Calculations on a Na self-interstitial in GaNaO₆Si₂ (space group Pbca) with r2SCAN yield a single-atom sodium binding energy in the host of -2.51 eV, an insertion voltage V_ins (one Na atom added) of -2.51 V, a ΔM_tot of the cell on adding one Na atom of 0.00 μ_B and an insertion voltage of the first Na atom of -2.51 V.